Experimentally, CeN (Fm-3m) has a standard entropy of 44.4 J/(mol K) (298 K). DFT-r2SCAN predicts that cerium(III) nitride (CeN) (Fm-3m) has a vibrational entropy (50 K) of 3.8 J/(mol K), a vibrational entropy (100 K) of 15.4 J/(mol K), a vibrational entropy (200 K) of 38.6 J/(mol K), a vibrational entropy (298 K) of 56.0 J/(mol K), a vibrational entropy (600 K) of 89.0 J/(mol K) and a vibrational entropy (1000 K) of 114.0 J/(mol K).

DFT-r2SCAN gives the barium scandium oxide Ba3Sc4O9 (R-3) a vibrational entropy (50 K) of 30 J/(mol K), a vibrational entropy (100 K) of 102 J/(mol K), a vibrational entropy (200 K) of 250 J/(mol K), a vibrational entropy (298 K) of 370 J/(mol K), a vibrational entropy (600 K) of 619 J/(mol K) and a vibrational entropy (1000 K) of 816 J/(mol K).

r2SCAN+rVV10 gives ZnBeTe2 (Pmn21) a vibrational entropy (50 K) of 19.2 J/(mol K), a vibrational entropy (100 K) of 50.8 J/(mol K), a vibrational entropy (200 K) of 100.0 J/(mol K), a vibrational entropy (298 K) of 134.4 J/(mol K), a vibrational entropy (600 K) of 200.0 J/(mol K) and a vibrational entropy (1000 K) of 250.0 J/(mol K).

DFT-r2SCAN gives the palladium platinum fluoride PdPtF6 (P21/c) a vibrational entropy (50 K) of 20.0 J/(mol K), a vibrational entropy (100 K) of 60.0 J/(mol K), a vibrational entropy (200 K) of 137.6 J/(mol K), a vibrational entropy (298 K) of 197.6 J/(mol K), a vibrational entropy (600 K) of 323.2 J/(mol K) and a vibrational entropy (1000 K) of 421.6 J/(mol K).

r2SCAN+U+rVV10 predicts that Co(NO3)2·2H2O (P21/c) has a vibrational entropy (50 K) of 16 J/(mol K), a vibrational entropy (100 K) of 64 J/(mol K), a vibrational entropy (200 K) of 156 J/(mol K), a vibrational entropy (298 K) of 230 J/(mol K), a vibrational entropy (600 K) of 400 J/(mol K) and a vibrational entropy (1000 K) of 554 J/(mol K).

r2SCAN+rVV10 predicts that CsC4O3SF9 (P21) has a vibrational entropy (50 K) of 81 J/(mol K), a vibrational entropy (100 K) of 160 J/(mol K), a vibrational entropy (200 K) of 288 J/(mol K), a vibrational entropy (298 K) of 389 J/(mol K), a vibrational entropy (600 K) of 619 J/(mol K) and a vibrational entropy (1000 K) of 821 J/(mol K).

r2SCAN+U predicts that PbCrO4B (Pnma) has a vibrational entropy (50 K) of 11.9 J/(mol K), a vibrational entropy (100 K) of 35.0 J/(mol K), a vibrational entropy (200 K) of 81.9 J/(mol K), a vibrational entropy (298 K) of 123.9 J/(mol K), a vibrational entropy (600 K) of 219.1 J/(mol K) and a vibrational entropy (1000 K) of 300.3 J/(mol K).

r2SCAN+rVV10 predicts that tetrabromophosphonium tribromide (PBr7) (Pnma) has a vibrational entropy (50 K) of 89.6 J/(mol K), a vibrational entropy (100 K) of 179.2 J/(mol K), a vibrational entropy (200 K) of 292.8 J/(mol K), a vibrational entropy (298 K) of 365.6 J/(mol K), a vibrational entropy (600 K) of 500.0 J/(mol K) and a vibrational entropy (1000 K) of 600.8 J/(mol K).

DFT-r2SCAN gives the lanthanum tin sulfide La2SnS5 (Pbam) a vibrational entropy (50 K) of 25.6 J/(mol K), a vibrational entropy (100 K) of 84.0 J/(mol K), a vibrational entropy (200 K) of 185.6 J/(mol K), a vibrational entropy (298 K) of 257.6 J/(mol K), a vibrational entropy (600 K) of 391.2 J/(mol K) and a vibrational entropy (1000 K) of 492.0 J/(mol K).

DFT-r2SCAN gives Ba3SrSb2O9 (P-1) a vibrational entropy (50 K) of 51 J/(mol K), a vibrational entropy (100 K) of 135 J/(mol K), a vibrational entropy (200 K) of 282 J/(mol K), a vibrational entropy (298 K) of 394 J/(mol K), a vibrational entropy (600 K) of 627 J/(mol K) and a vibrational entropy (1000 K) of 812 J/(mol K).

DFT-r2SCAN predicts that the copper zinc tungsten oxide CuZnW2O8 (P1) has a vibrational entropy (50 K) of 17 J/(mol K), a vibrational entropy (100 K) of 60 J/(mol K), a vibrational entropy (200 K) of 152 J/(mol K), a vibrational entropy (298 K) of 233 J/(mol K), a vibrational entropy (600 K) of 408 J/(mol K) and a vibrational entropy (1000 K) of 553 J/(mol K).

r2SCAN+rVV10 predicts that Ba2HOBr (P3m1) has a vibrational entropy (50 K) of 27.0 J/(mol K), a vibrational entropy (100 K) of 68.0 J/(mol K), a vibrational entropy (200 K) of 126.0 J/(mol K), a vibrational entropy (298 K) of 164.5 J/(mol K), a vibrational entropy (600 K) of 242.0 J/(mol K) and a vibrational entropy (1000 K) of 302.5 J/(mol K).

As measured, SnS (herzenbergite, Pnma) has a standard entropy of 18.36 cal/(mol K) (298.15 K). r2SCAN+rVV10 predicts that SnS (P-1) has a vibrational entropy (50 K) of 13.6 J/(mol K), a vibrational entropy (100 K) of 32.6 J/(mol K), a vibrational entropy (200 K) of 60.4 J/(mol K), a vibrational entropy (298 K) of 79.0 J/(mol K), a vibrational entropy (600 K) of 112.8 J/(mol K) and a vibrational entropy (1000 K) of 138.2 J/(mol K).

DFT-r2SCAN gives the Ba-Ag compound BaAg (Pnma) a vibrational entropy (50 K) of 27.4 J/(mol K), a vibrational entropy (100 K) of 56.6 J/(mol K), a vibrational entropy (200 K) of 89.8 J/(mol K), a vibrational entropy (298 K) of 109.4 J/(mol K), a vibrational entropy (600 K) of 144.2 J/(mol K) and a vibrational entropy (1000 K) of 169.6 J/(mol K).

DFT-r2SCAN predicts that the barium neodymium cobalt sulfide BaNd2CoS5 (I4/mcm) has a vibrational entropy (50 K) of 36.0 J/(mol K), a vibrational entropy (100 K) of 109.8 J/(mol K), a vibrational entropy (200 K) of 228.6 J/(mol K), a vibrational entropy (298 K) of 308.7 J/(mol K), a vibrational entropy (600 K) of 459.9 J/(mol K) and a vibrational entropy (1000 K) of 573.3 J/(mol K).

DFT-r2SCAN gives the calcium holmium tantalum oxide Ca2HoTaO6 (P21/c) a vibrational entropy (50 K) of 14 J/(mol K), a vibrational entropy (100 K) of 56 J/(mol K), a vibrational entropy (200 K) of 144 J/(mol K), a vibrational entropy (298 K) of 217 J/(mol K), a vibrational entropy (600 K) of 370 J/(mol K) and a vibrational entropy (1000 K) of 493 J/(mol K).

Measurements on Al2O3 (corundum (α), R-3c) find a standard entropy of 12.186 cal/(mol K) (298 K). DFT-r2SCAN gives aluminium oxide (Al2O3) (Pna21) a vibrational entropy (50 K) of 1.0 J/(mol K), a vibrational entropy (100 K) of 6.5 J/(mol K), a vibrational entropy (200 K) of 30.0 J/(mol K), a vibrational entropy (298 K) of 56.5 J/(mol K), a vibrational entropy (600 K) of 124.0 J/(mol K) and a vibrational entropy (1000 K) of 182.5 J/(mol K).

r2SCAN+rVV10 predicts that PrKSiSe4 (P21) has a vibrational entropy (50 K) of 43.4 J/(mol K), a vibrational entropy (100 K) of 110.6 J/(mol K), a vibrational entropy (200 K) of 205.8 J/(mol K), a vibrational entropy (298 K) of 268.8 J/(mol K), a vibrational entropy (600 K) of 386.4 J/(mol K) and a vibrational entropy (1000 K) of 474.6 J/(mol K).

DFT-r2SCAN gives Lu2(CN2)3 (R-3c) a vibrational entropy (50 K) of 20 J/(mol K), a vibrational entropy (100 K) of 63 J/(mol K), a vibrational entropy (200 K) of 143 J/(mol K), a vibrational entropy (298 K) of 208 J/(mol K), a vibrational entropy (600 K) of 351 J/(mol K) and a vibrational entropy (1000 K) of 472 J/(mol K).

DFT-r2SCAN gives Cu3Sr2O4Br2 (I4/mmm) a vibrational entropy (50 K) of 37 J/(mol K), a vibrational entropy (100 K) of 111 J/(mol K), a vibrational entropy (200 K) of 235 J/(mol K), a vibrational entropy (298 K) of 324 J/(mol K), a vibrational entropy (600 K) of 503 J/(mol K) and a vibrational entropy (1000 K) of 639 J/(mol K).

r2SCAN+rVV10 predicts that C2H3N3S (P21/c) has a vibrational entropy (50 K) of 16.2 J/(mol K), a vibrational entropy (100 K) of 40.5 J/(mol K), a vibrational entropy (200 K) of 80.1 J/(mol K), a vibrational entropy (298 K) of 113.4 J/(mol K), a vibrational entropy (600 K) of 200.7 J/(mol K) and a vibrational entropy (1000 K) of 287.1 J/(mol K).

DFT-r2SCAN predicts that Mg2PdO4 (Imma) has a vibrational entropy (50 K) of 2.8 J/(mol K), a vibrational entropy (100 K) of 16.1 J/(mol K), a vibrational entropy (200 K) of 58.1 J/(mol K), a vibrational entropy (298 K) of 102.2 J/(mol K), a vibrational entropy (600 K) of 203.7 J/(mol K) and a vibrational entropy (1000 K) of 287.7 J/(mol K).

r2SCAN+rVV10 gives SiSeS (Ima2) a vibrational entropy (50 K) of 15.0 J/(mol K), a vibrational entropy (100 K) of 34.5 J/(mol K), a vibrational entropy (200 K) of 66.0 J/(mol K), a vibrational entropy (298 K) of 89.4 J/(mol K), a vibrational entropy (600 K) of 137.1 J/(mol K) and a vibrational entropy (1000 K) of 174.3 J/(mol K).

r2SCAN+U gives the yttrium nickel rhodium oxide Y2NiRhO6 (P21/c) a vibrational entropy (50 K) of 10 J/(mol K), a vibrational entropy (100 K) of 43 J/(mol K), a vibrational entropy (200 K) of 124 J/(mol K), a vibrational entropy (298 K) of 195 J/(mol K), a vibrational entropy (600 K) of 348 J/(mol K) and a vibrational entropy (1000 K) of 470 J/(mol K).

r2SCAN+U predicts that langasite-type NbFe3Sr3Si2O14 has a vibrational entropy (50 K) of 41 J/(mol K), a vibrational entropy (100 K) of 138 J/(mol K), a vibrational entropy (200 K) of 322 J/(mol K), a vibrational entropy (298 K) of 474 J/(mol K), a vibrational entropy (600 K) of 807 J/(mol K) and a vibrational entropy (1000 K) of 1083 J/(mol K).

r2SCAN+rVV10 gives In2CuAgTe2Se2 (C2) a vibrational entropy (50 K) of 69.6 J/(mol K), a vibrational entropy (100 K) of 155.2 J/(mol K), a vibrational entropy (200 K) of 274.4 J/(mol K), a vibrational entropy (298 K) of 349.6 J/(mol K), a vibrational entropy (600 K) of 487.2 J/(mol K) and a vibrational entropy (1000 K) of 588.0 J/(mol K).

DFT-r2SCAN predicts that the copper germanide Cu5Ge (Cmmm) has a vibrational entropy (50 K) of 17.4 J/(mol K), a vibrational entropy (100 K) of 67.2 J/(mol K), a vibrational entropy (200 K) of 150.0 J/(mol K), a vibrational entropy (298 K) of 205.8 J/(mol K), a vibrational entropy (600 K) of 307.8 J/(mol K) and a vibrational entropy (1000 K) of 383.4 J/(mol K).

DFT-r2SCAN gives the neodymium thulium sulfide NdTm3S6 (P21/m) a vibrational entropy (50 K) of 34 J/(mol K), a vibrational entropy (100 K) of 105 J/(mol K), a vibrational entropy (200 K) of 230 J/(mol K), a vibrational entropy (298 K) of 319 J/(mol K), a vibrational entropy (600 K) of 486 J/(mol K) and a vibrational entropy (1000 K) of 612 J/(mol K).

DFT-r2SCAN gives the thulium copper oxide Tm2Cu2O5 (Pna21) a vibrational entropy (50 K) of 16.2 J/(mol K), a vibrational entropy (100 K) of 54.9 J/(mol K), a vibrational entropy (200 K) of 134.1 J/(mol K), a vibrational entropy (298 K) of 200.7 J/(mol K), a vibrational entropy (600 K) of 339.3 J/(mol K) and a vibrational entropy (1000 K) of 450.0 J/(mol K).

DFT-r2SCAN gives K2H7P3O9 (P-1) a vibrational entropy (50 K) of 46 J/(mol K), a vibrational entropy (100 K) of 130 J/(mol K), a vibrational entropy (200 K) of 260 J/(mol K), a vibrational entropy (298 K) of 359 J/(mol K), a vibrational entropy (600 K) of 588 J/(mol K) and a vibrational entropy (1000 K) of 802 J/(mol K).

r2SCAN+rVV10 gives the magnesium mercury tin arsenide MgHgSn2As4 (I-4) a vibrational entropy (50 K) of 56.0 J/(mol K), a vibrational entropy (100 K) of 127.2 J/(mol K), a vibrational entropy (200 K) of 236.0 J/(mol K), a vibrational entropy (298 K) of 308.8 J/(mol K), a vibrational entropy (600 K) of 444.0 J/(mol K) and a vibrational entropy (1000 K) of 544.8 J/(mol K).

DFT-r2SCAN predicts that lanthanum monogermanide (LaGe) (Cmcm) has a vibrational entropy (50 K) of 11.0 J/(mol K), a vibrational entropy (100 K) of 33.0 J/(mol K), a vibrational entropy (200 K) of 63.4 J/(mol K), a vibrational entropy (298 K) of 82.4 J/(mol K), a vibrational entropy (600 K) of 116.8 J/(mol K) and a vibrational entropy (1000 K) of 142.2 J/(mol K).